First-principles data

With DFT (PBEsol), we obtain for CeZr2O6 in Pca21 a ρ_calc of 6.46 g/cm^3. With r2SCAN meta-GGA, we obtain for ZnBeCaSrSi2 in P21/m, #11 (non-spin-polarized) a ρ_calc of 3.35 g/cm^3, a cohesive energy of the solid of 3.52 eV/atom and a total DOS at the Fermi energy of 0.189 per eV per atom. Calculations on Sc2Mn2Co3Ni intermetallic in P-4m2, #115 with r2SCAN meta-GGA yield a ρ_calc of 6.67 g/cm^3, a cohesive energy of the solid of 4.44 eV/atom and a total DOS at the Fermi energy of 0.34 per eV per atom. Calculations on ScYAlN3 (scandium yttrium aluminum nitride) in P3m1, #156 with DFT (PBEsol) yield a ρ_calc of 4.992 g/cm^3, a mean nearest-neighbor separation of 2.210 Å, an a of 3.180 Å, a c lattice constant of 7.704 Å and an avg. NN distance at the Y site (6 neighbors) of 2.340 Å. With r2SCAN+U+rVV10, we obtain for LiAg8Ti4Cl24 in C2/m a ρ_calc of 3.69 g/cm^3 and a decomposition energy ΔE_d (compound minus competing phases) of 28 meV/atom. Calculations on Hf4Mn5Fe3 in Amm2 with r2SCAN meta-GGA yield a ρ_calc of 10.56 g/cm^3, a decomposition energy ΔE_d (compound minus competing phases) of 38 meV/atom, a cohesive energy of the solid of 4.81 eV/atom and a total DOS at the Fermi energy of 0.54 per eV per atom. Calculations on Nd3Tm3AuBi2 in P-62m with r2SCAN meta-GGA yield a ρ_calc of 9.71 g/cm^3, a decomposition energy ΔE_d (compound minus competing phases) of 19 meV/atom and a total DOS at the Fermi energy of 0.71 per eV per atom. With r2SCAN+rVV10, we obtain for Rb3NO2I2 in C2, #5 a ρ_calc of 3.35 g/cm^3, a decomposition energy ΔE_d (compound minus competing phases) of 16 meV/atom and a cohesive energy of the solid of 3.34 eV/atom. With r2SCAN meta-GGA, we obtain for LiNa2B3O6 in C2/c, #15 a ρ_calc of 2.46 g/cm^3, a decomposition energy ΔE_d (compound minus competing phases) of 42 meV/atom and a cohesive energy of the solid of 5.71 eV/atom. With r2SCAN meta-GGA, we obtain for Ti2WC3 (titanium tungsten carbide) in R-3m, #166 a ρ_calc of 8.64 g/cm^3, a decomposition energy ΔE_d (compound minus competing phases) of 8 meV/atom, a cohesive energy of the solid of 7.43 eV/atom and a total DOS at the Fermi energy of 0.09 per eV per atom. With r2SCAN meta-GGA, we obtain for Na2NbF6 (sodium niobium fluoride) in P42/mnm, #136 a ρ_calc of 3.27 g/cm^3, a decomposition energy ΔE_d (compound minus competing phases) of 8 meV/atom and a cohesive energy of the solid of 4.75 eV/atom. Calculations on Y5In3 intermetallic in P63/mcm, #193 with r2SCAN meta-GGA yield a ρ_calc of 5.57 g/cm^3, a decomposition energy ΔE_d (compound minus competing phases) of 21 meV/atom, a cohesive energy of the solid of 4.01 eV/atom and a total DOS at the Fermi energy of 1.19 per eV per atom. Calculations on CrB-type YCo in Cmcm with r2SCAN meta-GGA yield a ρ_calc of 5.87 g/cm^3, a decomposition energy ΔE_d (compound minus competing phases) of 17 meV/atom, a cohesive energy of the solid of 4.52 eV/atom and a total DOS at the Fermi energy of 0.26 per eV per atom. With r2SCAN meta-GGA, we obtain for Cs2Al2Sn3O10 in C2/m a ρ_calc of 6.11 g/cm^3, a decomposition energy ΔE_d (compound minus competing phases) of 85 meV/atom and a cohesive energy of the solid of 4.96 eV/atom. In experiments on KPO3 (phase not stated), the density is 2.45 g/cm³ (293 K). With DFT (PBE), we obtain for KPO3 in Pnma a ρ_calc of 2.29 g/cm^3, a decomposition energy ΔE_d (compound minus competing phases) of 13 meV/atom and a cohesive energy of the solid of 4.99 eV/atom. With r2SCAN meta-GGA, we obtain for TlBSe3 in Cc a ρ_calc of 5.97 g/cm^3, a decomposition energy ΔE_d (compound minus competing phases) of 5 meV/atom and a cohesive energy of the solid of 3.47 eV/atom.